[r2SCAN meta-GGA] Na2Ba3Ca5B6N12(001) (space group P2/m) (remark: may be polar): surface energy σ = 1.20 J/m2
[r2SCAN meta-GGA] Sc2SiTe (space group I41/amd), (100) surface: surface energy σ = 0.55 J/m2
[HSE06 hybrid DFT] francium rubidium antimonide Fr2RbSb (space group P63/mmc), (0001) surface, 12.0 Å thick film: surface energy σ = 0.10 J/m2
[r2SCAN meta-GGA] Ag6Ge6Sb5AsSe18(01-1) (space group P1): surface energy σ = 0.28 J/m2
[r²SCAN+rVV10] Zn4As2Se(332) (space group I-42d): surface energy σ = 0.58 J/m2
[r2SCAN meta-GGA] OsSb2O6(210) (space group P-1): surface energy σ = 0.83 J/m2
[r2SCAN meta-GGA] bcc elemental chromium(110), Cr-terminated, with Cr beneath: surface energy σ = 2.79 J/m2 [experimental value: Cr (Im-3m): mean surface energy 2.3 J/m² (solid at melting point)]
[r2SCAN meta-GGA] calcium iridium oxide Ca3IrO6 (space group R-3), (11-23) surface (remark: may be polar): surface energy σ = 1.20 J/m2